Computed values

crystal  symmetry  system  method  remark  result
orthorhombic Ag11Ca3  Immm, no. 71  -  r2SCAN  -  average volume per atom 21.3 Å³ per atom
Sc2Co3Cu  R-3m  -  r2SCAN  -  real part of the dielectric function at 633 nm -4.1; dielectric loss factor ε″ at 633 nm wavelength 22
orthorhombic Ac2CuSbSe5  Pnma, no. 62  -  r²SCAN+rVV10  -  crystallographic density D_x 7.30 g/cm^3; signed distance to the hull of all other phases (positive above) -3 meV atom⁻¹; cohesive energy (E_coh) 4.57 eV/atom
orthorhombic CuMgO4Pt  Imma, no. 74  -  r2SCAN  -  atomisation energy per atom including spin-orbit effects 4.50 eV/atom
cubic GeMnRhRu  F-43m, no. 216  biaxial ε_∥ = -1%, (001) plane  LDA  -  DOS near E_F (about ±0.2 eV) 0.579 states/eV per atom; mean carrier speed at the Fermi energy 2.209 10⁵ m/s; spin polarisation of the electronic states near the Fermi level 94.48 %; largest single-site spin moment (m_max) 3.131 Bohr magnetons; spin-orbit-induced magnetic anisotropy energy (positive for an easy axis) 0.023 meV atom⁻¹; magnetocrystalline anisotropy constant K (K > 0 for an easy axis) 0.281 MJ/m³
tetragonal Pt5SiTi  P4/mmm, no. 123  -  r2SCAN  -  average volume per atom 15.2 Å³ per atom
Mg5Pd4Zn  P4/mmm  -  r2SCAN  -  absorption cross section per particle volume (C_abs/V) for a small sphere immersed in water, 400 to 700 nm 23 μm²/μm³; absorption cross section per particle volume (C_abs/V) for a small sphere immersed in water, 700 to 1350 nm 2.5 μm²/μm³
triclinic Nb5Pd2Ta2  P-1, no. 2  -  r2SCAN  -  elastic tensor component C24 -3.2 GPa; elastic tensor component C25 1.2 GPa; elastic tensor component C26 3.3 GPa; elastic tensor component C34 -4.1 GPa; elastic tensor component C35 -5.4 GPa; elastic tensor component C36 -0.9 GPa
trigonal CaNa2O2  P-3m1, no. 164  -  PBEsol  -  ΔH_f -1.91 eV/atom
orthorhombic O3Sr  Aea2, no. 41  Cs_Sr  r²SCAN, against HSE06's band edges  -  energy of the defect's acceptor level (E_VBM = 0) 1.53 eV; deepest defect energy level (above the VBM or below the CBM, whichever is closer) 1.53 eV
Sr2CaNi9  R-3m  -  r2SCAN  -  average volume per atom 15.0 Å³ per atom
rhombohedral LiO8  R-3m, no. 166  -  r2SCAN  -  V_zz at the Li nucleus -0.11 ×10²¹ V/m²; EFG asymmetry (Li) 0.00; Li NQCC (absolute value) 0.107 MHz
monoclinic As2O7RbSc  P21/c, no. 14  -  r²SCAN + spin-orbit coupling  -  hole-band spin splitting 0.00 meV; linear-in-k valence-band spin-splitting parameter 0.00 eV Å; conduction-band spin splitting 0.00 meV; conduction-band spin-splitting coefficient α 0.00 eV Å
rhombohedral Br6MgRb4  R-3c, no. 167  -  r²SCAN+rVV10  -  elastic tensor component C11 28.1 GPa; elastic tensor component C12 11.3 GPa; elastic tensor component C13 9.7 GPa; elastic tensor component C33 36.7 GPa; elastic tensor component C44 10.9 GPa; elastic tensor component C14 -0.7 GPa
Ni2SbSe3  R-3m  -  r²SCAN+rVV10  -  absorptive part of the interband relative permittivity at 3 eV 10; absorptive part of the interband relative permittivity at 5 eV 4.6
tetragonal ordered Cs0.5K0.5MgSb0.25As0.75  I4mm, no. 107  biaxial ε_∥ = +1.5%, (001) plane  PBEsol  -  theoretical lowest direct band-gap energy E_dir 1.080 eV
Au3Ga2Bi  Pmmn  -  r2SCAN  -  plasma frequency ω_p 5.32 eV; rms Fermi velocity ⟨v_F²⟩^(1/2) 8.54 ×10⁵ m/s; electrical resistivity times electron MFP 15.5 ×10⁻¹⁶ Ω m²; ħω_p,min 4.39 eV; largest principal plasma frequency 6.18 eV; ρλ product along the best axis 11.9 ×10⁻¹⁶ Ω m²
tetragonal Hf4Ir3V  I4/mmm, no. 139  -  r2SCAN  -  magnetisation μ_0M 0.078 T; spin polarization at the Fermi level -46 %
W2MoSiC4  P3m1  P3m1 order with 20% unlike pairs  r2SCAN  -  average volume per atom 12.1 Å³ per atom
Heusler Co2GaTa  -  biaxial ε_∥ = -2.4%, (001) plane  LDA  -  magnetization M 0.27 μB/atom
Pd4Se(001) (P-421c)/SrCO3(101) (Pnma) stack  -  -  r²SCAN+rVV10 with HSE06 band edges  this method failed a lab check: a barrier's change between two metals on one substrate  n-type SBH 3.12 eV; p-type SBH 3.28 eV
monoclinic KLaS2Se2Si  P21, no. 4  -  MACE-MPA-0 (machine-learned potential)  -  ΔH_f -1.40 eV/atom
Cd2ZnSe3  Cc  -  PET-OMat-S+D3(BJ) (machine-learned potential)  -  ΔH_f -0.58 eV/atom
Eu2AsI  R-3m  -  r²SCAN+rVV10  -  N(E_F) 0.33 per eV per atom